Simulation summary

Compound  Space group  Case  Method  Remark  Result
BaIrInSn  R3m  193Ir Mössbauer spectrum  r²SCAN  -  chemical isomer shift of Ir relative to iridium metal -0.06 mm/s
Ba<sub>2</sub>CuF<sub>6</sub>  C2/m, no. 12  -  r2SCAN shifted to the HSE06 gap  -  static index of refraction (electronic only) 1.55; high-frequency relative permittivity 2.41; real part of the complex refractive index at 589 nm 1.56; optical birefringence (λ → ∞) 0.022; birefringence Δn at 589 nm 0.023; Abbe value 96
WNi<sub>6</sub>Rh  I4/mmm, no. 139  -  r²SCAN  -  DOS(E<sub>F</sub>) 1.01 per eV per atom
Na<sub>2</sub>PdO<sub>2</sub>  Immm, no. 71  Mg at the Na position (Mg<sub>Na</sub>)  r2SCAN with HSE06 band edges  further charges may be stable  trap level E<sub>t</sub> − E<sub>v</sub> (1+/0) 2.00 eV; trap depth E<sub>c</sub> − E<sub>t</sub> (1+/0) 1.11 eV